Simulation summary

Formula	Symmetry	Functional	γ_surf [J m⁻²]
BeCdTe2(320) surface	Pna21	r2SCAN+rVV10	0.4